Q: What does r²SCAN give for thortveitite-type Cd2As2O7 (space group C2/m)?
A: The DOS effective mass m_d* of the conduction band is 0.31 m0, the N_c at room temperature is 4.3e+18 cm⁻³, the energy distance from the lowest conduction band to the next is 4.33 eV, the hole effective mass m_h* is 1.7 m0, the hole DOS effective mass is 2.8 m0 and the N_v at room temperature is 1.2e+20 cm⁻³.

Task: estimate the r²SCAN result for PbHF3 (space group P21/m).
Answer: DOS effective mass m_d* of the conduction band 1.6 m0, N_c at room temperature 5e+19 cm⁻³, energy distance from the lowest conduction band to the next 0.13 eV, hole effective mass m_h* 2.1 m0, hole DOS effective mass 3.5 m0 and N_v at room temperature 1.7e+20 cm⁻³

Task: estimate the r2SCAN+U result for TiGa2CoO6 (space group #146).
Answer: DOS effective mass m_d* of the conduction band 9.3 m0, N_c at room temperature 7.1e+20 cm⁻³, energy of the next same-spin conduction band above the lowest conduction band 0.01 eV, hole effective mass m_h* 7.4 m0, hole DOS effective mass 12 m0 and N_v at room temperature 1e+21 cm⁻³

Q: What does r2SCAN+U give for Ti20Ba3O40 (space group #12)?
A: The DOS effective mass m_d* of the conduction band is 9.0 m0, the N_c at room temperature is 6.8e+20 cm⁻³, the energy of the next same-spin conduction band above the lowest conduction band is 0.00 eV, the separation between the spin-up and spin-down conduction band minima is 0.02 eV, the hole DOS effective mass is 10 m0 and the N_v at room temperature is 8.4e+20 cm⁻³.